Calculated properties

Sr3Os2O10 (C2/m) by r²SCAN -> avg. Bader charge (Sr) 1.68 e, avg. Bader charge (Os) 2.67 e, avg. Bader charge (O) -1.04 e
In2ZrF11 (Ibam) by r²SCAN -> c-axis hole mass mh,c 9.4 m₀, mh* along a 10 m₀, b-axis hole effective mass 20 m₀
TiCo2Rh (P4/mmm) by PBEsol+DMFT -> calculated band gap 0.00 eV
magnesium tin nitride (P-4m2), wavelength: 470, thickness: 500, diameter: 20, bias: 1.2, gap: HSE06, bands: semilocal by AMSET (on r2SCAN's bands) -> photodiode electron mobility μn 1345.4 cm² V⁻¹ s⁻¹, hole drift mobility in the photodiode 27.9 cm² V⁻¹ s⁻¹
Li6Ba2SrTe6 (R-3) by r2SCAN+rVV10 -> volume 30.2 Å³ per atom
ruthenium diselenide (P-3m1) by r2SCAN+D3(BJ) -> density of electronic states g(E) within roughly 0.2 eV on either side of the Fermi level 1.206 states/eV per atom, ⟨vF⟩ 2.894 10⁵ m/s, shear modulus (VRH average) 19.17 GPa, modulus of elasticity (Hill average) 52.33 GPa, total energy with respect to the pyrite-type structure 345.9 meV per atom, polycrystalline Poisson's ratio ν (Hill average) 0.365
Ti2Nb2C3N (R-3m) by r²SCAN -> volume 10.6 Å³ per atom
YNiSiC (P4/nmm) by r²SCAN -> Vzz at the Si nucleus -5.82 ×10²¹ V/m², quadrupole asymmetry parameter for silicon 0.00, Vzz at the C nucleus -1.37 ×10²¹ V/m², quadrupole asymmetry parameter for carbon 0.00